DFT results

CuNi₃ in No. 44 / MACE-MPA-0 (machine-learned potential) / unit cell volume: 88.84 Å³ / number of formula units Z: 2
Al₂ZnMg₂ in No. 10 / r2SCAN / unit cell volume (Z = 1): 91.29 Å³
Hg₂ZnAu₂Y₂ in No. 2 / r2SCAN / unit cell volume: 151.4 Å³ / number of formula units Z: 1 / volume per atom: 21.63 Å³
KTaO3 in Pm-3m / r2SCAN / unit cell volume (Z = 1): 63.55 Å³ / volume per atom: 12.71 Å³
HfN in No. 194 / PET-OMat-S (machine-learned potential) / unit cell volume: 46.86 Å³ / number of formula units Z: 2
TeO3 in R-3c / PBE+D3(BJ) / unit cell volume (hexagonal axes): 295.0 Å³ / number of formula units Z: 6 / volume per atom: 12.29 Å³
rock-salt ZrN in Fm-3m / LAK / unit cell volume: 99.09 Å³ / number of formula units Z: 4 / volume per atom: 12.39 Å³
Ge4SnSTe4 in R-3m / PET-OMAD-S (machine-learned potential) / unit cell volume (hexagonal axes): 755.3 Å³ / number of atoms in the cell: 30
BaCaNI in Pmm2 / PET-OMat-S (machine-learned potential) / unit cell volume: 138.4 Å³ / number of formula units Z: 1 / volume per atom: 34.61 Å³
RbScO₂ in No. 194 / r2SCAN / unit cell volume (8 atoms): 131.7 Å³
NaBiTi2O6 in R3 / r2SCAN+rVV10 / unit cell volume (hexagonal axes, 30 atoms): 348.0 Å³ / volume per atom: 11.60 Å³
Mg3PN in Pnma / r2SCAN / unit cell volume (Z = 4): 288.4 Å³ / volume per atom: 14.42 Å³